Ga2NSb in P3m1 was studied in r2SCAN, where its cell parameter a equals 3.634 Å, its c lattice constant equals 6.676 Å, its theoretical density equals 5.986 g/cm³, its ⟨d_NN⟩ equals 2.153 Å, its shortest N–neighbor distance in the first coordination shell equals 1.941 Å and its longest center-to-vertex distance in the N coordination polyhedron equals 2.146 Å.